First-principles data

Ag2BeSiO4 (space group I-4), temperature: 300; HSE06; lattice thermal conductivity along c at 300 K by the Boltzmann equation in HSE06: 2.90 W/(m K)